Calculated properties

r2SCAN+U+rVV10 gives TlCrSnBr6 (P312) a calculated E_g^dir of 1.20 eV and a calculated band-gap energy (incl. SOC) of 1.13 eV.
r2SCAN and PBEsol+U gives pseudo-hollandite TlCr5S8 a ν of the strongest IR band of 349 cm⁻¹, an absolute infrared intensity of the most intense band of 903 km/mol, a sum of IR intensities of 4456 km/mol and an ω_LO,max of 387 cm⁻¹.
DFT-r2SCAN predicts that Nb3Ru4Ge4 (Immm) has a ΔH_f of -0.3 eV/atom.
DFT-PBEsol gives Zn4O3S (I-42m) (+1.6% axial strain in the [110] direction) a calculated lowest direct bandgap of 0.734 eV.
dielectric-dependent PBE0 predicts that In0.6Y0.4O1.5 in contact with GaN (remark: a learned potential made the glass) has a calculated E_g (insulator) of 3.753 eV.
DFT-r2SCAN predicts that Pd2Ag6Au (P42/mnm) has a ρλ figure of merit along the worst transport axis of 11.6 ×10⁻¹⁶ Ω m².
DFT-r2SCAN predicts that CoZn6 (Fm-3m) has a B_0 of 104 GPa.
DFT-r2SCAN predicts that BiTa7O19 (P-6c2) has a max. EO coefficient r_ij of 0.44 pm/V, a maximum n³r of 5.53 pm/V and a maximum electro-optic figure of merit n³r/ε (ε along the field) of 0.14 pm/V.
r2SCAN+D3(BJ)-ATM gives Sc3RhGa2 (P4/mmm) a density of electronic states g(E) within roughly 0.2 eV on either side of the Fermi level of 0.460 states/eV per atom.
DFT-r2SCAN gives TiFeCo2Ir2Ga2 (P-4m2) a minimum Co–Ga interatomic distance of 2.54 Å, a minimum Fe–Co interatomic distance of 2.54 Å, a minimum Fe–Ir interatomic distance of 2.57 Å, a minimum Ir–Ga interatomic distance of 2.57 Å and a minimum Ti–Ir interatomic distance of 2.58 Å.
DFT-r2SCAN gives K2ReH9 (P-62m) a modulus of rigidity (G) of 9.5 GPa, an elastic modulus (E) of 24.5 GPa, a Poisson coefficient of 0.29, a ρ_calc of 3.16 g/cm3, a K of 19.4 GPa and a universal anisotropy factor A_U of 0.05. Experiment gives K2ReH9 (P-62m) a density of 3.07 g/cm³ (single crystal, observed density).
r2SCAN+rVV10 gives CuPS3 (C2/m) a free-carrier plasma frequency of 1.53 eV, a root-mean-square Fermi velocity of 2.28 ×10⁵ m/s, a product of resistivity and mean free path of 50.5 ×10⁻¹⁶ Ω m², a min. plasma freq. of 0.90 eV, a highest plasma frequency ω_p in any direction of 1.79 eV and a ρ × λ (best axis) of 37.9 ×10⁻¹⁶ Ω m².